* Hg₂Ga₂I₇ (mercury gallium iodide) in No. 1: r2SCAN+rVV10 Hg 5d orbital occupancy per atom 10, mercury 5d band centre (filled states only, Fermi level at zero) -6.24 eV, Ga 4s orbital occupancy per atom 1.1, gallium 4s band centre (filled states only, Fermi level at zero) -8.03 eV, Ga 4p orbital occupancy per atom 1.8, I 5p orbital occupancy per atom 5.2
* Rb₂SSe₂ in No. 36: r2SCAN+rVV10 energy offset between the first and second valence bands 0.06 eV
* Ni-Au-Ga compound Ni₅AuGa₄ in No. 123: r2SCAN meta-GGA calculated VBM–CBM gap 0.00 eV
* SrZr0.75Ti0.25O3/Ba0.5Pb0.5Zr0.5Ti0.5O3 on SrZr0.75Ti0.25O3(001): a dielectric-dependent hybrid+SOC (remark: this method failed a lab check: barrier for electrons) conduction band step from SrZr₀.₇₅Ti₀.₂₅O₃ to Ba₀.₅Pb₀.₅Zr₀.₅Ti₀.₅O₃ -0.447 eV
* AlFO₄Sr₃ in No. 140: SevenNet-0+D3(BJ) (machine-learned potential) mean atomic volume 14.2 A^3/atom
* MnNb₂O₆ (manganese niobium oxide) in No. 60: BLYP high-frequency dielectric constant 6.68
* AsBaSe₃ in No. 14: r2SCAN and r2SCAN+rVV10 max. polar LO freq. 324 cm-1
* Zr₂TiPt₄Sb₄ (zirconium titanium platinum antimonide) in No. 121: r2SCAN meta-GGA hull distance 4 meV atom⁻¹, E_coh per atom 5.42 eV atom⁻¹, density 10.02 g/cc, formation energy E_f calculated with spin–orbit coupling (SOC) -0.952 eV atom⁻¹
* RbLi2AsBr6 in R-3: r2SCAN+SOC electron effective mass m* 1.26 mₑ
* V2O3(SeO4)2 in C2/c, electrons: r2SCAN+SOC thermopower at 600 K for a doping level of 1e+18 cm⁻³ -728 μV/K, thermopower at 600 K for a doping level of 1e+19 cm⁻³ -529 μV/K, thermopower at 600 K for a doping level of 1e+20 cm⁻³ -332 μV/K, thermopower at 600 K for a doping level of 1e+21 cm⁻³ -142 μV/K
* CaPd₅As₂ (calcium palladium arsenide) in No. 71: r2SCAN meta-GGA magnetic moment 0.00 Bohr magnetons per atom
* PbTiO₃ (lead titanium oxide) in No. 9: r2SCAN meta-GGA shortest Ti–O bond length 1.77 angstrom, shortest Pb–O bond length 2.22 angstrom
* Ca₂VO₄ (calcium vanadium oxide) in No. 14: r2SCAN+U main component V_zz of the EFG tensor at V -6.31 ×10²¹ V/m², vanadium electric field gradient (EFG) asymmetry parameter 0.99, V quadrupolar coupling magnitude 7.94 MHz, highest-frequency V NQR line 1.52 MHz
* C9H7N3 in P-1: rVV10 (remark: doubtful) hole eff. mass (directional harmonic avg.) 4.583 mₑ
* amorphous Se-Ge-As (36 at.% Ge and 20 at.% As, balance Se): r2SCAN+rVV10 (remark: a learned potential made the glass; this method failed its lab check; its conductivities tend to be low) 600 K thermal conductivity by the Allen-Feldman (AF) method 0.183 W/(m K)
* AsCoO₄ in No. 12: r2SCAN+rVV10 mean atomic volume 10.2 A^3/atom
* La₂FeTe (lanthanum iron telluride) in No. 166: SevenNet-l3i5 (machine-learned potential) softest optical mode frequency at q = 0 (negative if unstable) 17.11 cm-1
* HS₂Sc in No. 36: r2SCAN+rVV10 main component V_zz of the EFG tensor at Sc 1.04 ×10²¹ V/m², scandium electric field gradient (EFG) asymmetry parameter 0.07, Sc quadrupolar coupling magnitude 5.53 MHz, highest-frequency Sc NQR line 1.18 MHz, main component V_zz of the EFG tensor at H 2.09 ×10²¹ V/m², hydrogen electric field gradient (EFG) asymmetry parameter 0.02
* pyrophyllite dehydroxylate (Al₂O₁₁Si₄), O-site vacancy (VO), Wyckoff site 1a, (x, y, z) = (0, 0, 0), atomic chemical potentials minimizing the defect formation energy: r2SCAN+rVV10 with HSE06 band edges E_form (E_F at midgap) 1.38 eV
* AgInSb2 in P42/mmc: r2SCAN meta-GGA mean atomic volume 35.3 A^3/atom
* Ca2CuNi2V3O12 in C2/c: r2SCAN+U calculated minimum vertical gap between the valence and conduction bands 1.24 eV
* CTe₂ in No. 60, under biaxial strain of -1.6% in the (001) plane: rVV10 (remark: doubtful) electron effective mass m* 0.54 mₑ
* Pu-Tl compound PuTl₃ in No. 221, under biaxial strain of +4.5% in the (111) plane: DFT (PBEsol) length of lattice vector a 4.785 angstrom, density 13.04 g/cc, mean nearest-neighbour distance 3.303 angstrom, minimum first-shell distance around Tl 3.303 angstrom, largest Tl–ligand distance in the first coordination shell 3.462 angstrom, ε_⊥ (normal to the (111) plane) -2.777 % [experiment: unstrained PuTl3 (disordered Mg type, P63/mmc): density 12.4 g/cm³ (from X-ray cell)]
* BaGeSe₃ in No. 14: r2SCAN+rVV10 shortest Ge–Se bond length 2.32 angstrom, shortest Ba–Se bond length 3.23 angstrom
* CaAl₂Ge₂ (calcium aluminum germanide) in No. 164: r2SCAN+SOC (remark: The undoped crystal's own electrons and holes change the coefficient by 10 μV/K or more up to 10²⁰ per cm³ at 300 K, up to 10²⁰ at 600 K and up to 10²⁰ at 900 K, and the second set's often at heavier doping and lower temperature too. Those values, of which some even have their sign reversed, hang on the overlap, and on giving electrons and holes the same relaxation time. r2SCAN can close a real gap. HSE06 gives these bands no gap) undoped Seebeck coefficient at 300 K -50 μV/K, undoped Seebeck coefficient at 600 K -65 μV/K, undoped Seebeck coefficient at 900 K -68 μV/K
* ClF₆Na₃Sn₂ in No. 167, Sb substituting for Sn (SbSn): r2SCAN with HSE06 band edges ZPL (h⁺ capture at q = 0) 3.00 eV, lattice relaxation energy for hole capture by the 0 charge state 1.45 eV, avg. phonon energy (h⁺ capture at q = 0) 39 meV, classical NMP hole-capture barrier (initial charge state 0) 0.42 eV, PL band maximum ħω_max for radiative capture of a VBM hole in charge state 0 1.55 eV, spectral width of the emission at T = 300 K (h⁺ capture, initial q = 0) 0.70 eV
* Mg-Pt-Ga compound Mg₄PtGa₃ in No. 25: r2SCAN meta-GGA energy width ΔE of the hyperbolic window 0.00 eV, ⟨ε_2^inter⟩ (800–2500 nm) 42
* C₂H₉MnNO₇P₂ in No. 9: HSE06 hybrid DFT calculated VBM–CBM gap 5.68 eV
* AlOCl in Pmmn: r2SCAN+rVV10 single-axis rms displacement u_rms (Al, 298 K) 0.076 angstrom, single-axis rms displacement u_rms (O, 298 K) 0.078 angstrom, single-axis rms displacement u_rms (Cl, 298 K) 0.099 angstrom
* Ti-Mo-Ga compound Ti₂MoGa in No. 123: r2SCAN meta-GGA L* 79, color coordinate a* 0.00, b* coordinate in CIELAB colour space -1, CIELAB chroma C* 1
* Zr₃NiAl₂C (zirconium nickel aluminum carbide) in No. 227: r2SCAN meta-GGA incompressibility 155 GPa
* CV₂ in No. 164, Bi substituting for vanadium (Bi(V)), 1 of 18 replaced: HSE06 hybrid DFT (remark: doubtful: it includes the strain energy of another functional's geometry) substitution energy E_sub 5.79 eV